Computed values

According to r2SCAN, Pt2RhSi [C2/m] has a Pt–Si nearest-neighbor distance of 2.37 Å and a Rh–Si nearest-neighbor distance of 2.37 Å.